Calculated properties

Crystal; Space group; Functional; Remark; Result
Mg1 Sr1 Zn10; Pmmm; DFT (r2SCAN); -; "volume of the unit cell 205.1 Å³; number of atoms in the cell 12"
Ir6 Ni1 Pd1 Pt4; P1̄; hybrid DFT (HSE06); -; "volume of the unit cell 169.9 Å³; number of atoms in the cell 12; volume per atom 14.16 Å³"
B2 AuZn; Pm3̄m; AM05; -; "volume of the unit cell 30.69 Å³; number of atoms in the cell 2"
Ag1 N1 S2; Imm2; r²SCAN+D3(BJ); -; "volume of the unit cell 141.1 Å³; number of atoms in the cell 8; volume per atom 17.64 Å³"
Sn2Pb3STe4; C2/m; SevenNet-l3i5 (machine-learned potential); -; volume of the unit cell (Z = 2) 649.0 Å³
Cu1 P1 Se4; C2/c; r²SCAN+rVV10; -; "volume of the unit cell 647.0 Å³; number of formula units Z 4"
N1 Nb1 Zr3; Pm3̄m; DFT-PBEsol; doubtful: two programs disagree under PBEsol; "volume of the unit cell (5 atoms) 88.39 Å³; volume per atom 17.68 Å³"
Ir4 Ru1 Y5; P4/mmm; DFT (r2SCAN); -; "volume of the unit cell 198.5 Å³; number of atoms in the cell 10; volume per atom 19.85 Å³"